Q: What does r2SCAN+rVV10 give for HIO3 [P212121]?
A: The theoretical smallest valence-to-conduction band separation at the same k-point is 3.66 eV and the theoretical band-gap energy (incl. SOC) is 3.40 eV.

Q: What does DFT-HSE06 give for Sr2Hf7O16 [R-3]?
A: The theoretical smallest valence-to-conduction band separation at the same k-point is 6.34 eV, the theoretical band-gap energy (incl. SOC) is 6.14 eV and the theoretical smallest direct gap including spin–orbit coupling (SOC) is 6.34 eV.

Task: estimate the DFT-HSE06 result for V5P6O24Te [No. 1].
Answer: theoretical smallest valence-to-conduction band separation at the same k-point 0.30 eV

Q: What does DFT-HSE06 give for C6H7NO3S [Pca21]?
A: The theoretical smallest valence-to-conduction band separation at the same k-point is 5.52 eV and the theoretical band-gap energy (incl. SOC) is 5.51 eV.

Task: estimate the DFT-HSE06 result for Cs4AsF [C2/c].
Answer: theoretical smallest valence-to-conduction band separation at the same k-point 0.44 eV, theoretical band-gap energy (incl. SOC) 0.40 eV and theoretical smallest direct gap including spin–orbit coupling (SOC) 0.42 eV

Task: estimate the DFT-HSE06 result for Na2NbSe3 [No. 2].
Answer: theoretical smallest valence-to-conduction band separation at the same k-point 1.26 eV and theoretical band-gap energy (incl. SOC) 1.23 eV

Task: estimate the DFT-HSE06 result for C26H24N2O4 [P-1].
Answer: theoretical smallest valence-to-conduction band separation at the same k-point 4.67 eV and theoretical band-gap energy (incl. SOC) 4.63 eV

Q: What does DFT-HSE06 give for Cu2B2Se3S [C2]?
A: The theoretical smallest valence-to-conduction band separation at the same k-point is 2.36 eV and the theoretical band-gap energy (incl. SOC) is 2.35 eV.

Q: What does DFT-HSE06 give for Cs3Fe2Cl9 [No. 164]?
A: The theoretical smallest valence-to-conduction band separation at the same k-point is 3.07 eV.

Task: estimate the DFT-HSE06 result for AgSbO(SeO3)2 [No. 63].
Answer: theoretical smallest valence-to-conduction band separation at the same k-point 3.27 eV, theoretical band-gap energy (incl. SOC) 3.24 eV and theoretical smallest direct gap including spin–orbit coupling (SOC) 3.24 eV

Task: estimate the DFT-HSE06 result for KTl3(SeO3)2 [C2/m].
Answer: theoretical smallest valence-to-conduction band separation at the same k-point 3.74 eV, theoretical band-gap energy (incl. SOC) 3.47 eV and theoretical smallest direct gap including spin–orbit coupling (SOC) 3.56 eV

Task: estimate the DFT-HSE06 result for AgCuCdSiSe4 [No. 82].
Answer: theoretical smallest valence-to-conduction band separation at the same k-point 1.69 eV

Q: What does DFT-HSE06 give for BaCu2F8 [I422]?
A: The theoretical smallest valence-to-conduction band separation at the same k-point is 4.13 eV and the theoretical band-gap energy (incl. SOC) is 4.06 eV.

Task: estimate the GW (G0W0 from r2SCAN) result for ZnBe2Se3 [No. 9].
Answer: theoretical smallest valence-to-conduction band separation at the same k-point 4.42 eV, quasiparticle weight at the valence band maximum 0.80, renormalisation factor Z at the conduction-band minimum 0.82, theoretical band-gap energy (incl. SOC) 4.03 eV and theoretical smallest direct gap including spin–orbit coupling (SOC) 4.42 eV

Task: estimate the DD-r2SCANH with spin-orbit coupling result for RbY(TeO3)2 [No. 62] (on the r2SCAN structure).
Answer: theoretical smallest valence-to-conduction band separation at the same k-point 5.60 eV

Task: estimate the GW (G0W0 from r2SCAN) result for CdZn4Se4S [Imm2].
Answer: theoretical smallest valence-to-conduction band separation at the same k-point 2.57 eV, quasiparticle weight at the valence band maximum 0.78, renormalisation factor Z at the conduction-band minimum 0.80, theoretical band-gap energy (incl. SOC) 2.47 eV and theoretical smallest direct gap including spin–orbit coupling (SOC) 2.47 eV

Q: What does DFT-HSE06 give for In2MoTeO8 [No. 65]?
A: The theoretical smallest valence-to-conduction band separation at the same k-point is 0.54 eV, the theoretical band-gap energy (incl. SOC) is 0.32 eV and the theoretical smallest direct gap including spin–orbit coupling (SOC) is 0.56 eV.

Task: estimate the DFT-HSE06 result for BaTiSeS2 [No. 20].
Answer: theoretical smallest valence-to-conduction band separation at the same k-point 0.48 eV, theoretical band-gap energy (incl. SOC) 0.48 eV and theoretical smallest direct gap including spin–orbit coupling (SOC) 0.48 eV

Q: What does DFT-HSE06 give for NaAg2PtCl8 [No. 10]?
A: The theoretical smallest valence-to-conduction band separation at the same k-point is 0.39 eV.

Q: What does DFT-HSE06 give for Al2VBr8 [No. 12]?
A: The theoretical smallest valence-to-conduction band separation at the same k-point is 4.15 eV.

Q: What does DFT-HSE06 give for PbCPH6Br3 [Pm]?
A: The theoretical smallest valence-to-conduction band separation at the same k-point is 2.45 eV, the theoretical band-gap energy (incl. SOC) is 1.24 eV and the theoretical smallest direct gap including spin–orbit coupling (SOC) is 1.24 eV.

Q: What does r2SCAN+U+rVV10 give for Mg2MnF6 [No. 136]?
A: The theoretical smallest valence-to-conduction band separation at the same k-point is 4.52 eV.

Q: What does r2SCAN+rVV10 give for Cs2PbUS4 [No. 10]?
A: The theoretical smallest valence-to-conduction band separation at the same k-point is 0.98 eV.

Task: estimate the B3LYP result for α-MnS [Fm-3m].
Answer: theoretical smallest valence-to-conduction band separation at the same k-point 3.68 eV

Task: estimate the DFT-HSE06 result for CuMn2InSe4 [No. 121].
Answer: theoretical smallest valence-to-conduction band separation at the same k-point 1.94 eV

Task: estimate the DFT-HSE06 result for Nd3InS6 [No. 58] (remark: 4f levels left out).
Answer: theoretical smallest valence-to-conduction band separation at the same k-point 1.75 eV

Q: What does r2SCAN+rVV10 give for ordered Rb0.5K0.5HgCl3 [No. 15]?
A: The theoretical smallest valence-to-conduction band separation at the same k-point is 3.28 eV and the theoretical band-gap energy (incl. SOC) is 3.21 eV.

Task: estimate the DFT-HSE06 result for K4ThMo4O16 [I41/a].
Answer: theoretical smallest valence-to-conduction band separation at the same k-point 5.57 eV, theoretical band-gap energy (incl. SOC) 5.54 eV and theoretical smallest direct gap including spin–orbit coupling (SOC) 5.54 eV

Task: estimate the DFT-HSE06 result for Ca5Ga2Sb6 [Pbam].
Answer: theoretical smallest valence-to-conduction band separation at the same k-point 0.37 eV, theoretical band-gap energy (incl. SOC) 0.30 eV and theoretical smallest direct gap including spin–orbit coupling (SOC) 0.30 eV
As measured, it has an optical gap of 0.43 eV (Ca5Ga2As6 type, optical absorption).

Q: What does DFT-HSE06 give for Na4ScSbO6 [No. 5]?
A: The theoretical smallest valence-to-conduction band separation at the same k-point is 4.96 eV, the theoretical band-gap energy (incl. SOC) is 4.85 eV and the theoretical smallest direct gap including spin–orbit coupling (SOC) is 4.96 eV.

Task: estimate the DFT-HSE06 result for Ba3NBr3 [No. 12].
Answer: theoretical smallest valence-to-conduction band separation at the same k-point 2.64 eV and theoretical band-gap energy (incl. SOC) 2.51 eV

Q: What does DFT-HSE06 give for C5H5CuIN3O2 [No. 14]?
A: The theoretical smallest valence-to-conduction band separation at the same k-point is 1.29 eV, the theoretical band-gap energy (incl. SOC) is 1.20 eV and the theoretical smallest direct gap including spin–orbit coupling (SOC) is 1.20 eV.